DFT results

HSE06 gives orthorhombic In2RhS4 (Imma) a calculated band gap of 0.00 eV.